Simulation summary

Within r²SCAN, tetragonal Ca2Ni3RhAs4 in P-4m2 is found to have an unscreened plasma frequency of 3.38 eV, a root-mean-square Fermi velocity of 3.61 ×10⁵ m/s, a resistivity–mean free path product (ρλ) of 18.6 ×10⁻¹⁶ Ω m², a minimum plasma energy ħω_p of 2.64 eV, a maximum plasma energy ħω_p of 3.69 eV and an electrical resistivity times electron mean free path (ρ·λ) for transport along the best axis of 15.3 ×10⁻¹⁶ Ω m².

Within r²SCAN with HSE06 band edges, a H_i center in tetragonal CaAu2O4 in I4_1/a is found to have a (1+/0) donor level above the valence band of 2.31 eV and a (1+/0) donor level below the conduction band of 1.04 eV.